Calculated properties

* Hf2ZrRh6Ga3 (Immm): r2SCAN unit cell volume (24 atoms) 368.7 Å³